## Ce2Mn3Cu9As7 (space group P-6)
PBEsol+DMFT at 600 K with a fixed double counting and no 4f levels on trivalent Ce results
spectral weight on magnetic ions normalised to the total at the poorer edge of the DMFT energy gap, assigned 0 if there is no gap or a broad band sets it: 0.00 %
DMFT lasting moment m averaged over the Mn sites: 3.81 μ_B

## Cs7(CN)Br6 (space group P1)
HSE06 results
calculated E_g^dir: 5.85 eV